Simulation summary

Formula, Space group, Method, Magnetic moment per atom [μ_B/atom], expt.
SnSbAs, P4/nmm, r2SCAN meta-GGA, 0.00, -
C15 Fe2Y, Fd-3m, HSE06+D3, 1.29, "saturation moment per atom 0.967 μB (cubic, magnetization)"